CdMgSe₂ (I-42d) was studied in HSE06, where its calculated band gap equals 2.55 eV.

Within r²SCAN+rVV10, Ga₇Te₁₀ (R32) is found to have a band centre from the valence band top (filled shells, Te 5p) of -2.63 eV.